First-principles data

With r2SCAN, we obtain for Ga2In3Sc2N7 (space group I4mm) a calculated lowest direct band-gap energy E_dir of 0.999 eV. With r2SCAN, we obtain for NaRb4F6 (space group R-3c) an orbital-resolved DOS at EF for F 2p (eV⁻¹ per F atom) of 1.84. With DD-RSH-CAM, we obtain for an O monovacancy (V_O) in Mg4Sb2O9 (space group P-3c1) (6f site at (0.29, 0, 0.25)) a (-2/-1) level relative to the valence band maximum of 6.61 eV. Calculations on D1a Ni4W (absolute temperature 300 K) with r2SCAN (remark: metallic, and in good metals electrons carry most of the heat; the lattice part leaves out scattering by electrons, so may be too high) yield an electron thermal conductivity ke at room temperature (WF law) of 28 W/(m·K), a lattice thermal conductivity along the a axis of 11 W/(m·K), a phonon thermal conductivity along b of 11 W/(m·K) and a lattice thermal conductivity κl in the c direction of 12 W/(m·K). Calculations on MgHg12 (space group Im-3) with Meep, on r²SCAN yield a wire-grid PER at 248 nm of 9.1 dB and a transmittance of the wire-grid polariser at a wavelength of 248 nm of 39 %. Calculations on V4FeO12 (space group P1) with r²SCAN+U yield a band gap pressure coefficient of 25.6 meV/GPa, a calculated derivative of the band gap with respect to ln V of -1.16 eV, a calculated direct-gap volume deformation potential aV of -1.21 eV, a logarithmic volume derivative of the magnetic moment of 0.18 and a K of 45.1 GPa. With r2SCAN, we obtain for YMgSn (space group P-62m) a NN Mg–Sn separation of 2.94 Å and a NN Y–Sn separation of 3.13 Å. With r²SCAN+U shifted to the HSE06 gap, we obtain for TiMn2Ba3O9 (space group P6_3/mmc) a zero-frequency electronic refractive index of 2.31, an optical permittivity ε_opt of 5.34, a RI at 589 nm of 2.42, a birefringence Δn at long wavelengths of 0.071, a Δn at 589 nm of 0.088 and an Abbe number of 15.